Simulation summary

| crystal | symmetry | theory | result | experiment |
|---|---|---|---|---|
| Ru2FeW | P4/mmm | r²SCAN | shear modulus G 103 GPa; Young's modulus E 274 GPa; ν 0.33; crystallographic density D_x 13.4 g/cm^3; bulk modulus B 259 GPa; universal anisotropy index A^U 3.9 | - |
| NiSi2 | Fm-3m | r²SCAN | shear modulus G 58.2 GPa; Young's modulus E 156 GPa; ν 0.34; crystallographic density D_x 4.89 g/cm^3; bulk modulus B 163 GPa; universal anisotropy index A^U 1.6 | density 4.8 g/cm³ (300 K) |
| Al5Au2La | Immm | r²SCAN | shear modulus G 53.0 GPa; Young's modulus E 136 GPa; ν 0.28; crystallographic density D_x 7.19 g/cm^3; bulk modulus B 102 GPa; universal anisotropy index A^U 0.06 | - |
| Ga3NiSr3 | C2/m | r²SCAN | shear modulus G 15.8 GPa; Young's modulus E 41.4 GPa; ν 0.31; crystallographic density D_x 4.71 g/cm^3; bulk modulus B 35.0 GPa; universal anisotropy index A^U 1.1 | - |
| K3Ag | Fm-3m | r²SCAN | shear modulus G 1.6 GPa; Young's modulus E 4.5 GPa; ν 0.39; crystallographic density D_x 2.10 g/cm^3; bulk modulus B 6.9 GPa; universal anisotropy index A^U 1.1 | - |
| CrZnO4 | Cmcm | r2SCAN+rVV10 | shear modulus G 45 GPa; Young's modulus E 115 GPa | - |
| Pt2Ta8C7 | P4/mmm | r²SCAN | shear modulus G 150 GPa; Young's modulus E 386 GPa | - |
| AlMn2YSmGe2Si | Amm2 | r²SCAN | shear modulus G 57 GPa; Young's modulus E 139 GPa | - |
| La3SbO7 | Cmcm | r²SCAN | shear modulus G 68.9 GPa; Young's modulus E 175 GPa; ν 0.27; crystallographic density D_x 6.53 g/cm^3; bulk modulus B 124 GPa; universal anisotropy index A^U 0.31 | - |
| Ru5V4Ti | P4/mmm | r²SCAN | shear modulus G 102 GPa; Young's modulus E 269 GPa; ν 0.32; crystallographic density D_x 9.22 g/cm^3; bulk modulus B 243 GPa; universal anisotropy index A^U 0.01 | - |
| YFe2Ni | R-3m | r²SCAN | shear modulus G 46.1 GPa; Young's modulus E 122 GPa; ν 0.32; crystallographic density D_x 7.00 g/cm^3; bulk modulus B 110 GPa; universal anisotropy index A^U 0.43 | - |
| CaSF | I4/mmm | r²SCAN | shear modulus G 20.4 GPa; Young's modulus E 55.4 GPa; ν 0.36; crystallographic density D_x 2.85 g/cm^3; bulk modulus B 66.2 GPa; universal anisotropy index A^U 8.7 | - |
| AlPt2TiSr | I-4m2 | r²SCAN | shear modulus G 30.7 GPa; Young's modulus E 84.0 GPa; ν 0.37; crystallographic density D_x 9.07 g/cm^3; bulk modulus B 105 GPa; universal anisotropy index A^U 0.47 | - |
| Sc3AuAl3Sn2 | P-62m | r²SCAN | shear modulus G 39.5 GPa; Young's modulus E 103 GPa; ν 0.31; crystallographic density D_x 5.99 g/cm^3; bulk modulus B 88.0 GPa; universal anisotropy index A^U 0.36 | - |
| Mg3Pd2Zn4 | C2/m | r²SCAN | shear modulus G 39.6 GPa; Young's modulus E 102 GPa; ν 0.29; crystallographic density D_x 6.24 g/cm^3; bulk modulus B 78.3 GPa; universal anisotropy index A^U 0.41 | - |
| Al11ZnTi4 | P4mm | r²SCAN | shear modulus G 91.5 GPa; Young's modulus E 217 GPa; ν 0.19; crystallographic density D_x 3.71 g/cm^3; bulk modulus B 115 GPa; universal anisotropy index A^U 0.10 | - |
| ZnSeO3 | Pbca | r²SCAN | shear modulus G 26.8 GPa; Young's modulus E 69.4 GPa; ν 0.30; crystallographic density D_x 4.73 g/cm^3; bulk modulus B 45.6 GPa; universal anisotropy index A^U 2.3 | ZnSeO3 (α): density 3.94 g/cm³ |
| W6VNb | P4/mmm | r²SCAN | shear modulus G 126 GPa; Young's modulus E 329 GPa; ν 0.31; crystallographic density D_x 16.4 g/cm^3; bulk modulus B 286 GPa; universal anisotropy index A^U 0.13 | - |
| AgMo3O16P3 | P-1 | r2SCAN+U | shear modulus G 27.5 GPa; Young's modulus E 71.3 GPa; ν 0.30; crystallographic density D_x 4.06 g/cm^3; bulk modulus B 45.7 GPa; universal anisotropy index A^U 4.9 | - |
| CaIr2Sb2 | P4/nmm | r²SCAN | shear modulus G 31.5 GPa; Young's modulus E 87.2 GPa; ν 0.39; crystallographic density D_x 10.4 g/cm^3; bulk modulus B 126 GPa; universal anisotropy index A^U 0.10 | - |
| Sn2Mg5Ba | Immm | r²SCAN | shear modulus G 30.6 GPa; Young's modulus E 73.0 GPa; ν 0.19; crystallographic density D_x 3.76 g/cm^3; bulk modulus B 39.5 GPa; universal anisotropy index A^U 0.14 | - |
| GaRh2Sc2 | Immm | r²SCAN | shear modulus G 37.8 GPa; Young's modulus E 104 GPa; ν 0.37; crystallographic density D_x 6.96 g/cm^3; bulk modulus B 132 GPa; universal anisotropy index A^U 2.1 | - |
| Pd7Y3Si4 | C2/m | r²SCAN | shear modulus G 59.3 GPa; Young's modulus E 155 GPa; ν 0.31; crystallographic density D_x 7.84 g/cm^3; bulk modulus B 137 GPa; universal anisotropy index A^U 0.22 | - |
| Nb2Ti2C3 | C2/m | r²SCAN | shear modulus G 135 GPa; Young's modulus E 336 GPa | - |